DFT results

Compound; Symmetry; Method; Result
CoBi2Se4; R-3m; rev-vdW-DF2; volume of the unit cell (hexagonal axes, 21 atoms) 509.1 Å³
HfRhNiZn; I-4m2; SCAN; "unit cell volume 112.9 Å³; number of atoms in the cell 8"
PuPt; Cmcm; DFT-PBEsol; "unit cell volume (8 atoms) 173.3 Å³; volume per atom 21.66 Å³"
In2GaAl3P6; P31m; MACE-MPA-0 (machine-learned potential); unit cell volume (12 atoms) 271.8 Å³
wurtzite indium(III) arsenide; -; DFT (LDA); "unit-cell volume 110.5 Å³; number of atoms in the cell 4"
gallium antimonide (GaSb); -; HSEsol; "unit cell volume 224.5 Å³; number of atoms in the cell 8"
Cs2K2ZnBi2; R-3m; optB88-vdW; "unit cell volume (hexagonal axes) 1004 Å³; number of atoms in the cell 21"
Sr4CrMoO8; Cmmm; PET-OMat-S (machine-learned potential); cell volume V (Z = 2) 397.1 Å³